zinc-blende cadmium(II) selenide by r2SCAN0 -> E_form -0.86 eV atom⁻¹ [experimental value: CdSe (α, P63mc): formation enthalpy = -142 kJ/mol, or -0.7359 eV/atom (298.15 K, third-law evaluation of vapour pressures, Knudsen torsion effusion)]